Computed values

Ag3LaCa2 in P4/mmm, tetragonal was studied in r²SCAN, where its E above hull equals 28 meV per atom, its cohesive energy per atom equals 3.06 eV per atom, its N(E_F) equals 0.83 per eV per atom, its band-structure Sommerfeld coefficient γ_band equals 11.70 mJ/(mol K²) and its ρ equals 5.79 g cm⁻³. CoFe3 in C2/m, monoclinic was studied in r²SCAN, where its E above hull equals 29 meV per atom, its cohesive energy per atom equals 4.78 eV per atom, its N(E_F) equals 0.34 per eV per atom, its band-structure Sommerfeld coefficient γ_band equals 3.24 mJ/(mol K²) and its ρ equals 8.20 g cm⁻³.